{"formula": "Y2CeNa3O6", "sg": "#12", "xc": "r²SCAN+U", "unit cell volume (24 atoms) [Å³]": 345.4, "volume per atom [Å³]": 14.39}
{"formula": "AlAg2TlTe4", "sg": "#82", "xc": "r²SCAN+rVV10", "unit cell volume [Å³]": 517.8, "number of atoms in the cell": 16}
{"formula": "L21 SnFeCo2", "xc": "DFT (PBEsol)", "unit cell volume (16 atoms) [Å³]": 205.7}
{"formula": "rocksalt strontium oxide", "sg": "#225", "xc": "revPBE", "unit cell volume [Å³]": 143.9, "number of atoms in the cell": 8, "volume per atom [Å³]": 17.99}